First-principles data

At the r2SCAN level, Ca2Pd (Pnma) shows a ρ × λ (worst axis) of 26.7 ×10⁻¹⁶ Ω m². At the r2SCAN+rVV10 level, La₆PtSb₂ (P6̄2m, No. 189) shows a ρ × λ (worst axis) of 55.0 ×10⁻¹⁶ Ω m² and a spin polarization of the current of -1 %. At the r2SCAN level, Ba₂Pd₃Sn₄Ge (P4̄m2, No. 115) shows a ρ × λ (worst axis) of 71.8 ×10⁻¹⁶ Ω m². At the r2SCAN+rVV10 level, La₂PdSb₂ (P6₃mc, No. 186) shows a ρ × λ (worst axis) of 454 ×10⁻¹⁶ Ω m².